crystal & symmetry & system & experiment & theory & result \\
\hline
V & Im-3m & - & longitudinal speed of sound = 6000 m/s (bcc), transverse speed of sound = 2.77 km/s, Debye temperature = 390 K (bcc, 298 K, calorimetric) & revPBE+D3 & longitudinal sound velocity 6.24 km s⁻¹; shear wave velocity 2.51 km s⁻¹; Debye temperature TD 356 K \\
NbW2C2N & Amm2 & - & - & PET-OMat-S (machine-learned potential) & softest optical mode frequency at q = 0 (negative if unstable) 194.5 cm⁻¹ \\
Bi2 S2 Te1 & R3m & n-type conduction & - & HSE06+SOC & Seebeck coefficient (1e+18 cm⁻³ doping, 300 K) -283 μV/K; Seebeck coefficient (1e+19 cm⁻³ doping, 300 K) -117 μV/K; Seebeck coefficient (1e+20 cm⁻³ doping, 300 K) -48 μV/K \\
CsCl-type CuBe & - & neutral copper-site vacancy (VCu), Cu-rich regime & - & r2SCAN & unrelaxed defect formation energy 1.47 eV; total moment difference (final − initial) 0.0 μ_B \\
Ca2 Cu3 Ga1 O9 Sr2 & Ima2 & - & - & r2SCAN & Cu 3d electron count per atom (filled states) 9.2; DOS-weighted average of E − EF over occupied Cu 3d states -2.81 eV; Ga 4s electron count per atom (filled states) 0.5; DOS-weighted average of E − EF over occupied Ga 4s states -5.43 eV; Ga 4p electron count per atom (filled states) 0.8; DOS-weighted average of E − EF over occupied Ga 4p states -3.09 eV \\
As1 B3 P1 Sb1 & Cm & neutral phosphorus on the arsenic site (PAs), 36-atom supercell, referenced to the pure elements & - & PBEsol & formation energy -0.67 eV \\
As3 Ca1 W1 & C2/m & at the lattice parameters of BaWAs3 & - & r2SCAN & computed Eg 0.00 eV \\
Ba24 Co1 O40 Sn7 & I-4 & (112) slab & - & r2SCAN & surface energy σ 0.64 J m⁻² \\